formula & space group & method & unit cell volume [Å³] & number of formula units Z \\
\hline
LaVO4 & I4_1/a, tetragonal & AM05+U & 321.3 & 4 \\